First-principles data

r²SCAN shifted to the HSE06 gap with spin–orbit coupling predicts that BaAlNpO$_6$ in P312, trigonal has a theoretical offset of the absorption onset above the band gap of 0.14 eV, a direct absorption onset at α = 10 μm⁻¹ of 3.72 eV, a direct-transition absorption coefficient α(589 nm) of 0.00 per μm and an ideal solar cell efficiency for a 0.5 μm thick absorber with direct absorption only of 8.7 %. r²SCAN+rVV10 shifted to the HSE06 gap predicts that RbAg$_2$AsS$_4$ in I222, orthorhombic has a theoretical offset of the absorption onset above the band gap of 1.02 eV, a direct absorption onset at α = 10 μm⁻¹ of 3.07 eV, a direct-transition absorption coefficient α(589 nm) of 0.095 per μm and an ideal solar cell efficiency for a 0.5 μm thick absorber with direct absorption only of 7.7 %. r²SCAN+rVV10 shifted to the HSE06 gap gives Mn$_2$HfSe$_6$ in C2/m, monoclinic a theoretical offset of the absorption onset above the band gap of 0.50 eV, a direct absorption onset at α = 10 μm⁻¹ of 1.17 eV, a direct-transition absorption coefficient α(589 nm) of 41 per μm and an ideal solar cell efficiency for a 0.5 μm thick absorber with direct absorption only of 5.2 %. r²SCAN shifted to the HSE06 gap predicts that Ag$_2$PdF$_5$ in Immm, orthorhombic has a theoretical offset of the absorption onset above the band gap of 0.36 eV, a direct absorption onset at α = 10 μm⁻¹ of 2.79 eV, a direct-transition absorption coefficient α(589 nm) of 0.00 per μm and an ideal solar cell efficiency for a 0.5 μm thick absorber with direct absorption only of 7.0 %. r²SCAN shifted to the HSE06 gap gives Fr(O$_2$)$_4$ in Immm, orthorhombic a theoretical offset of the absorption onset above the band gap of 0.94 eV, a direct absorption onset at α = 10 μm⁻¹ of 2.02 eV and an ideal solar cell efficiency for a 0.5 μm thick absorber with direct absorption only of 10.1 %. r²SCAN+rVV10 shifted to the HSE06 gap predicts that CuSe$_4$S$_2$Br$_2$ in P$\bar{1}$, triclinic has a theoretical offset of the absorption onset above the band gap of 0.07 eV, a direct absorption onset at α = 10 μm⁻¹ of 1.45 eV, a direct-transition absorption coefficient α(589 nm) of 6.7 per μm and an ideal solar cell efficiency for a 0.5 μm thick absorber with direct absorption only of 30.8 %. r²SCAN shifted to the HSE06 gap gives MgZrPd$_2$Sb$_2$ in I$\bar{4}$2d, tetragonal a theoretical offset of the absorption onset above the band gap of 0.48 eV, a direct absorption onset at α = 10 μm⁻¹ of 1.22 eV, a direct-transition absorption coefficient α(589 nm) of 40 per μm and an ideal solar cell efficiency for a 0.5 μm thick absorber with direct absorption only of 11.1 %. r²SCAN shifted to the HSE06 gap gives Tm$_6$ReO$_{12}$ in R$\bar{3}$, rhombohedral (remark: 4f levels left out) a theoretical offset of the absorption onset above the band gap of 0.15 eV, a direct absorption onset at α = 10 μm⁻¹ of 4.04 eV, a direct-transition absorption coefficient α(589 nm) of 0.019 per μm and an ideal solar cell efficiency for a 0.5 μm thick absorber with direct absorption only of 8.9 %. r²SCAN+rVV10 shifted to the HSE06 gap predicts that SrCeP$_2$ in R$\bar{3}$m, rhombohedral has a theoretical offset of the absorption onset above the band gap of 0.38 eV, a direct absorption onset at α = 10 μm⁻¹ of 1.66 eV, a direct-transition absorption coefficient α(589 nm) of 43 per μm and an ideal solar cell efficiency for a 0.5 μm thick absorber with direct absorption only of 22.3 %. r²SCAN+rVV10 shifted to the HSE06 gap predicts that Cs2TiS3 in Cmcm has a theoretical offset of the absorption onset above the band gap of 0.00 eV, a direct absorption onset at α = 10 μm⁻¹ of 2.30 eV, a direct-transition absorption coefficient α(589 nm) of 0.00 per μm and an ideal solar cell efficiency for a 0.5 μm thick absorber with direct absorption only of 17.9 %. r²SCAN shifted to the HSE06 gap with spin–orbit coupling predicts that ytterbium(II) bromide (YbBr$_2$) in Pbcn, orthorhombic has a theoretical offset of the absorption onset above the band gap of 0.16 eV, a direct absorption onset at α = 10 μm⁻¹ of 3.34 eV, a direct-transition absorption coefficient α(589 nm) of 0.00 per μm and an ideal solar cell efficiency for a 0.5 μm thick absorber with direct absorption only of 7.4 %. r²SCAN+rVV10 shifted to the HSE06 gap gives KLiTeI$_6$ in P312, trigonal a theoretical offset of the absorption onset above the band gap of 0.02 eV, a direct absorption onset at α = 10 μm⁻¹ of 2.62 eV, a direct-transition absorption coefficient α(589 nm) of 0.00 per μm and an ideal solar cell efficiency for a 0.5 μm thick absorber with direct absorption only of 12.4 %.